{"formula": "Ia-3 La2O3(110) on Fm-3m Au(110)", "xc": "r2SCAN+rVV10", "remark": "an idealized interface; this method failed its lab check", "inverse interfacial capacitance density in the static limit [m²/F]": -0.6, "ΔEOT in the static (relaxed-ion) limit [Å]": -0.2}
{"formula": "HfO2(111) (Fm-3m) (distorted by relaxation)/TaN(100) (Fm-3m)", "xc": "r2SCAN+rVV10", "remark": "it rests on a soft mode; an idealized interface; this method failed its lab check", "inverse interfacial capacitance density in the static limit [m²/F]": -1.4, "ΔEOT in the static (relaxed-ion) limit [Å]": -0.5}
{"formula": "β-Si3N4 on Si(111)", "xc": "r2SCAN+rVV10", "remark": "an idealized interface; not checked against measurements", "inverse interfacial capacitance density in the static limit [m²/F]": 11.6, "ΔEOT in the static (relaxed-ion) limit [Å]": 4.0}
{"formula": "CaF2(111) (Fm-3m)/WN(0001) (P-6m2)", "xc": "r2SCAN+rVV10", "remark": "an idealized interface; this method failed its lab check", "inverse interfacial capacitance density in the static limit [m²/F]": -3.2, "ΔEOT in the static (relaxed-ion) limit [Å]": -1.1}